{"compound": "La₂RhAgZn", "space_group": "P2₁/m, no. 11", "method": "r2SCAN meta-GGA", "unscreened plasma energy of free electrons [eV]": 2.77, "least unscreened plasma energy over polarisations [eV]": 2.20, "lowest plasmon [eV]": 11.40, "plasmonic quality −ε1/ε2 at 633 nm": 0.19, "sunlight absorbed by an opaque piece [%]": 41, "daylight through a 10 nm film [%]": 29}
{"compound": "TiNi₂Rh", "space_group": "P4/mmm, no. 123", "method": "r2SCAN meta-GGA", "unscreened plasma energy of free electrons [eV]": 3.74, "least unscreened plasma energy over polarisations [eV]": 3.58, "lowest plasmon [eV]": 10.18, "sunlight absorbed by an opaque piece [%]": 37, "daylight through a 10 nm film [%]": 6, "width of hyperbolic range [eV]": 0.00}
{"compound": "YSc2Zn9", "space_group": "R-3m", "method": "r2SCAN meta-GGA", "unscreened plasma energy of free electrons [eV]": 4.68, "least unscreened plasma energy over polarisations [eV]": 4.44, "lowest plasmon [eV]": 13.69, "plasmonic quality −ε1/ε2 at 633 nm": 0.22, "sunlight absorbed by an opaque piece [%]": 39, "daylight through a 10 nm film [%]": 33}
{"compound": "V₆PtSn", "space_group": "Pm3̄, no. 200", "method": "r2SCAN meta-GGA", "unscreened plasma energy of free electrons [eV]": 1.73, "lowest plasmon [eV]": 17.46, "plasmonic quality −ε1/ε2 at 633 nm": 0.08, "sunlight absorbed by an opaque piece [%]": 37, "daylight through a 10 nm film [%]": 15, "mean interband ε2 from 800 to 2500 nm": 52}
{"compound": "RhPdAgIn", "space_group": "F4̄3m, no. 216", "method": "r2SCAN meta-GGA", "unscreened plasma energy of free electrons [eV]": 5.23, "plasmonic quality −ε1/ε2 at 633 nm": 0.20, "sunlight absorbed by an opaque piece [%]": 41, "daylight through a 10 nm film [%]": 27, "mean interband ε2 from 800 to 2500 nm": 26}
{"compound": "NiTiTe₂", "space_group": "Pmna, no. 53", "method": "r²SCAN+rVV10", "unscreened plasma energy of free electrons [eV]": 1.82, "least unscreened plasma energy over polarisations [eV]": 0.96, "lowest plasmon [eV]": 17.83, "sunlight absorbed by an opaque piece [%]": 57, "daylight through a 10 nm film [%]": 33, "width of hyperbolic range [eV]": 0.00}
{"compound": "Sr₃Rh₄As₄", "space_group": "Pmmm, no. 47", "method": "r2SCAN meta-GGA", "unscreened plasma energy of free electrons [eV]": 3.16, "least unscreened plasma energy over polarisations [eV]": 2.33, "lowest plasmon [eV]": 14.32, "plasmonic quality −ε1/ε2 at 633 nm": 0.05, "sunlight absorbed by an opaque piece [%]": 46, "daylight through a 10 nm film [%]": 33}
{"compound": "La₂Ag₃InGa₄", "space_group": "P4̄m2, no. 115", "method": "r2SCAN meta-GGA", "unscreened plasma energy of free electrons [eV]": 4.58, "least unscreened plasma energy over polarisations [eV]": 3.53, "lowest plasmon [eV]": 12.47, "plasmonic quality −ε1/ε2 at 633 nm": 0.20, "sunlight absorbed by an opaque piece [%]": 40, "daylight through a 10 nm film [%]": 27}
{"compound": "Sr₂Pt₂Cu", "space_group": "Immm, no. 71", "method": "r2SCAN meta-GGA", "unscreened plasma energy of free electrons [eV]": 4.17, "least unscreened plasma energy over polarisations [eV]": 3.25, "lowest plasmon [eV]": 7.18, "plasmonic quality −ε1/ε2 at 633 nm": 0.07, "sunlight absorbed by an opaque piece [%]": 50, "daylight through a 10 nm film [%]": 41}
{"compound": "MgPtSn₂", "space_group": "P2₁/m, no. 11", "method": "r2SCAN meta-GGA", "unscreened plasma energy of free electrons [eV]": 4.73, "least unscreened plasma energy over polarisations [eV]": 3.82, "lowest plasmon [eV]": 14.59, "plasmonic quality −ε1/ε2 at 633 nm": 0.15, "sunlight absorbed by an opaque piece [%]": 37, "daylight through a 10 nm film [%]": 18}
{"compound": "ordered Mg₄In₀.₅Ga₂.₅", "space_group": "I4̄, no. 82", "method": "r2SCAN meta-GGA", "unscreened plasma energy of free electrons [eV]": 4.80, "least unscreened plasma energy over polarisations [eV]": 4.63, "lowest plasmon [eV]": 12.36, "plasmonic quality −ε1/ε2 at 633 nm": 1.5, "sunlight absorbed by an opaque piece [%]": 17, "daylight through a 10 nm film [%]": 17}
{"compound": "PdZn2Al", "space_group": "P63/mmc", "method": "r2SCAN meta-GGA", "unscreened plasma energy of free electrons [eV]": 6.90, "least unscreened plasma energy over polarisations [eV]": 5.63, "lowest plasmon [eV]": 14.98, "plasmonic quality −ε1/ε2 at 633 nm": 0.01, "sunlight absorbed by an opaque piece [%]": 37, "daylight through a 10 nm film [%]": 28}
{"compound": "SrPt₂CuSi₂", "space_group": "P3̄m1, no. 164", "method": "r2SCAN meta-GGA", "unscreened plasma energy of free electrons [eV]": 5.94, "least unscreened plasma energy over polarisations [eV]": 1.21, "lowest plasmon [eV]": 15.17, "plasmonic quality −ε1/ε2 at 633 nm": 0.41, "sunlight absorbed by an opaque piece [%]": 36}
{"compound": "Ti₂Cu₃Al₃", "space_group": "Pmmm, no. 47", "method": "r2SCAN meta-GGA", "unscreened plasma energy of free electrons [eV]": 3.44, "least unscreened plasma energy over polarisations [eV]": 2.89, "lowest plasmon [eV]": 16.48, "sunlight absorbed by an opaque piece [%]": 44, "daylight through a 10 nm film [%]": 32, "width of hyperbolic range [eV]": 0.00}
{"compound": "HfTiCoIr", "space_group": "F-43m", "method": "r2SCAN meta-GGA", "unscreened plasma energy of free electrons [eV]": 3.52, "lowest plasmon [eV]": 15.21, "sunlight absorbed by an opaque piece [%]": 49, "daylight through a 10 nm film [%]": 25, "mean interband ε2 from 800 to 2500 nm": 29}
{"compound": "Sr₂CuAu₄Sn₃", "space_group": "P4̄m2, no. 115", "method": "r2SCAN meta-GGA", "unscreened plasma energy of free electrons [eV]": 4.55, "least unscreened plasma energy over polarisations [eV]": 3.55, "lowest plasmon [eV]": 11.25, "plasmonic quality −ε1/ε2 at 633 nm": 0.12, "sunlight absorbed by an opaque piece [%]": 39, "daylight through a 10 nm film [%]": 22}
{"compound": "Mg2NbPd8", "space_group": "C2/m", "method": "r2SCAN meta-GGA", "unscreened plasma energy of free electrons [eV]": 3.10, "least unscreened plasma energy over polarisations [eV]": 2.69, "lowest plasmon [eV]": 8.71, "plasmonic quality −ε1/ε2 at 633 nm": 0.01, "sunlight absorbed by an opaque piece [%]": 37, "daylight through a 10 nm film [%]": 13}
{"compound": "LaGa3Ge", "space_group": "Cmcm", "method": "r2SCAN meta-GGA", "unscreened plasma energy of free electrons [eV]": 5.01, "least unscreened plasma energy over polarisations [eV]": 4.48, "lowest plasmon [eV]": 13.39, "plasmonic quality −ε1/ε2 at 633 nm": 0.44, "sunlight absorbed by an opaque piece [%]": 31, "daylight through a 10 nm film [%]": 17}
{"compound": "TaNb₂Au₂", "space_group": "I4/mmm, no. 139", "method": "r2SCAN meta-GGA", "unscreened plasma energy of free electrons [eV]": 4.19, "least unscreened plasma energy over polarisations [eV]": 3.27, "lowest plasmon [eV]": 14.14, "sunlight absorbed by an opaque piece [%]": 42, "daylight through a 10 nm film [%]": 17, "width of hyperbolic range [eV]": 0.00}
{"compound": "LuCuIn", "space_group": "P-62m", "method": "r2SCAN meta-GGA", "unscreened plasma energy of free electrons [eV]": 4.14, "least unscreened plasma energy over polarisations [eV]": 2.71, "lowest plasmon [eV]": 13.60, "plasmonic quality −ε1/ε2 at 633 nm": 0.24, "sunlight absorbed by an opaque piece [%]": 41, "daylight through a 10 nm film [%]": 25}
{"compound": "SrAuAl4Ge2", "space_group": "R-3m", "method": "r2SCAN meta-GGA", "unscreened plasma energy of free electrons [eV]": 3.35, "least unscreened plasma energy over polarisations [eV]": 2.64, "lowest plasmon [eV]": 13.97, "sunlight absorbed by an opaque piece [%]": 56, "daylight through a 10 nm film [%]": 29, "width of hyperbolic range [eV]": 0.00}
{"compound": "ScZrCS", "space_group": "P6₃mc, no. 186", "method": "r2SCAN meta-GGA", "unscreened plasma energy of free electrons [eV]": 3.90, "least unscreened plasma energy over polarisations [eV]": 1.22, "lowest plasmon [eV]": 19.98, "sunlight absorbed by an opaque piece [%]": 58, "daylight through a 10 nm film [%]": 36, "width of hyperbolic range [eV]": 0.74}
{"compound": "Ag₂Zn₃", "space_group": "C2/m, no. 12", "method": "r2SCAN meta-GGA", "unscreened plasma energy of free electrons [eV]": 8.23, "least unscreened plasma energy over polarisations [eV]": 7.73, "lowest plasmon [eV]": 9.50, "plasmonic quality −ε1/ε2 at 633 nm": 0.84, "sunlight absorbed by an opaque piece [%]": 22, "daylight through a 10 nm film [%]": 23}
{"compound": "Ti₂TaZn", "space_group": "P4/mmm, no. 123", "method": "r2SCAN meta-GGA", "unscreened plasma energy of free electrons [eV]": 4.63, "least unscreened plasma energy over polarisations [eV]": 3.36, "lowest plasmon [eV]": 17.19, "sunlight absorbed by an opaque piece [%]": 41, "daylight through a 10 nm film [%]": 24, "width of hyperbolic range [eV]": 0.00}
{"compound": "CaPt₂B₂C", "space_group": "I4/mmm, no. 139", "method": "r2SCAN meta-GGA", "unscreened plasma energy of free electrons [eV]": 3.61, "lowest plasmon [eV]": 14.72, "sunlight absorbed by an opaque piece [%]": 50, "daylight through a 10 nm film [%]": 27, "width of hyperbolic range [eV]": 0.00, "mean interband ε2 from 800 to 2500 nm": 20}
{"compound": "Ca₃Zn₉Si₂", "space_group": "Immm, no. 71", "method": "r2SCAN meta-GGA", "unscreened plasma energy of free electrons [eV]": 4.53, "least unscreened plasma energy over polarisations [eV]": 3.78, "lowest plasmon [eV]": 13.28, "plasmonic quality −ε1/ε2 at 633 nm": 0.41, "sunlight absorbed by an opaque piece [%]": 33, "daylight through a 10 nm film [%]": 20}
{"compound": "LaPdAuGa2", "space_group": "P4/nmm", "method": "r2SCAN meta-GGA", "unscreened plasma energy of free electrons [eV]": 4.38, "least unscreened plasma energy over polarisations [eV]": 2.59, "lowest plasmon [eV]": 12.98, "plasmonic quality −ε1/ε2 at 633 nm": 0.37, "sunlight absorbed by an opaque piece [%]": 36, "daylight through a 10 nm film [%]": 32}
{"compound": "BaIr₂Zn₅", "space_group": "Immm, no. 71", "method": "r2SCAN meta-GGA", "unscreened plasma energy of free electrons [eV]": 4.20, "least unscreened plasma energy over polarisations [eV]": 3.34, "lowest plasmon [eV]": 11.12, "plasmonic quality −ε1/ε2 at 633 nm": 0.20, "sunlight absorbed by an opaque piece [%]": 40, "daylight through a 10 nm film [%]": 27}
{"compound": "Mg₄PtAu", "space_group": "P4/mmm, no. 123", "method": "r2SCAN meta-GGA", "unscreened plasma energy of free electrons [eV]": 6.41, "lowest plasmon [eV]": 7.93, "plasmonic quality −ε1/ε2 at 633 nm": 1.3, "sunlight absorbed by an opaque piece [%]": 24, "daylight through a 10 nm film [%]": 27, "width of hyperbolic range [eV]": 0.00}
{"compound": "ordered BaMg₀.₅Zn₁.₅", "space_group": "Cmcm, no. 63", "method": "r2SCAN meta-GGA", "unscreened plasma energy of free electrons [eV]": 2.84, "least unscreened plasma energy over polarisations [eV]": 1.40, "lowest plasmon [eV]": 9.39, "plasmonic quality −ε1/ε2 at 633 nm": 0.15, "sunlight absorbed by an opaque piece [%]": 42, "daylight through a 10 nm film [%]": 27}
{"compound": "SrAgGa", "space_group": "P6₃/mmc, no. 194", "method": "r2SCAN meta-GGA", "unscreened plasma energy of free electrons [eV]": 5.40, "least unscreened plasma energy over polarisations [eV]": 5.00, "lowest plasmon [eV]": 3.29, "width of clear window above plasmon [eV]": 0.06, "plasmonic quality −ε1/ε2 at 633 nm": 1.4, "sunlight absorbed by an opaque piece [%]": 30}
{"compound": "MgRuPdSn", "space_group": "F4̄3m, no. 216", "method": "r2SCAN meta-GGA", "unscreened plasma energy of free electrons [eV]": 4.69, "lowest plasmon [eV]": 17.45, "plasmonic quality −ε1/ε2 at 633 nm": 0.25, "sunlight absorbed by an opaque piece [%]": 45, "daylight through a 10 nm film [%]": 38, "mean interband ε2 from 800 to 2500 nm": 27}